Simulation summary

Formula & Symmetry & System & Method & Phonon frequency at which cumulative κ_lat reaches 50% of the total [1/cm] & Phonon frequency at which cumulative κ_lat reaches 90% of the total [1/cm] \\
\hline
Mg2CoTa2O8 & C2/c & at 300 kelvin & r2SCAN+U & 57 & 263 \\
AuAsSe & Cm & at 300 kelvin & r2SCAN+rVV10 & 46 & 77 \\
Y2SiCl2 & P-3m1 & at 600 kelvin & r2SCAN+rVV10 & 72 & 137 \\